First-principles data

According to r²SCAN, Tm3Co11B4 (P6/mmm) has a unit cell volume (18 atoms) of 207.7 Å³. According to PBE0, Cs₂LaF₅ (cesium lanthanum fluoride) (No. 62) has a unit cell volume of 713.9 Å³ and a number of formula units Z of 4. At the PET-OMAD-S (machine-learned potential) level, Cd₄HgSSe₄ (No. 160) shows a volume of the conventional unit cell (hexagonal axes) of 826.8 Å³, a number of formula units Z of 3 and a volume per atom of 27.56 Å³. At the r2SCAN+rVV10 level, ZnSiAsP (No. 24) shows a cell volume V (Z = 4) of 319.5 Å³ and a volume per atom of 19.97 Å³.